{"compound": "Mn3SBr7", "space_group": "P3, #143", "method": "r²SCAN+U+rVV10", "hole mass (in the ab plane) [m_e]": 1.3, "hole mass (along c) [m_e]": 3.3}